Task: estimate the r2SCAN+rVV10 result for Mg3SnTe2I4 (R-3m, #166).
Answer: G-modulus 13 GPa and Young's modulus of elasticity 32 GPa

Task: estimate the r2SCAN+rVV10 result for Co2TaTe2 (Pnma).
Answer: G-modulus 27.4 GPa, Young's modulus of elasticity 69.5 GPa, Poisson's ratio 0.27, mass density 9.31 g/cc, hydrostatic bulk modulus 41.0 GPa and universal anisotropy index A^U 6.5

Q: What does r2SCAN give for SrCa3S4 (Cmmm)?
A: The G-modulus is 40.6 GPa, the Young's modulus of elasticity is 99.0 GPa, the Poisson's ratio is 0.22, the mass density is 2.88 g/cc, the hydrostatic bulk modulus is 58.8 GPa and the universal anisotropy index A^U is 0.28.

Q: What does r2SCAN give for KAg3Mn(CN)6 (P312, #149)?
A: The G-modulus is 8.2 GPa, the Young's modulus of elasticity is 22.4 GPa, the Poisson's ratio is 0.36, the mass density is 2.93 g/cc, the hydrostatic bulk modulus is 14.7 GPa and the universal anisotropy index A^U is 9.2.

Task: estimate the r2SCAN result for SrFe2OSe2 (Pmmn).
Answer: G-modulus 26.3 GPa, Young's modulus of elasticity 67.5 GPa, Poisson's ratio 0.28, mass density 4.98 g/cc, hydrostatic bulk modulus 52.1 GPa and universal anisotropy index A^U 0.08

Task: estimate the r2SCAN result for Ti2Ta4W3 (P-3m1, #164).
Answer: G-modulus 66.9 GPa, Young's modulus of elasticity 182 GPa, Poisson's ratio 0.36, mass density 15 g/cc, hydrostatic bulk modulus 211 GPa and universal anisotropy index A^U 0.05

Q: What does r2SCAN give for ScPd9In2 (P4/mmm, #123)?
A: The G-modulus is 47.6 GPa, the Young's modulus of elasticity is 130 GPa, the Poisson's ratio is 0.36, the mass density is 10.7 g/cc, the hydrostatic bulk modulus is 160 GPa and the universal anisotropy index A^U is 1.9.

Task: estimate the r2SCAN result for Sc3CS2 (C2/m, #12).
Answer: G-modulus 88.5 GPa, Young's modulus of elasticity 213 GPa, Poisson's ratio 0.20, mass density 3.64 g/cc, hydrostatic bulk modulus 120 GPa and universal anisotropy index A^U 0.13